Computed values

Task: estimate the r²SCAN+rVV10 result for InBi4S7 in Cm, No. 8.
Answer: mean atomic volume 24.7 A^3/atom